Simulation summary

amorphous Si72Al28 oxide / r²SCAN+rVV10 (remark: a learned potential made the glass) / Cahill-Pohl minimum thermal conductivity at 300 K 1.1 W m-1 K-1 / Cahill-Pohl minimum thermal conductivity at high temperature 1.3 W m-1 K-1 / longitudinal acoustic (LA) sound velocity vLA 6.01 km/s / transverse elastic wave velocity 3.58 km/s